When Al2Au4Hf3 in C2/m, No. 12 is calculated with r²SCAN, the atomic volume is 17.9 Å^3/atom.
We ran r²SCAN+rVV10 on BaBi2Rh2 in P2_1/m, No. 11 and found that its reflectance trough wavelength is 390 nm and its reflectivity at the dip is 30 %.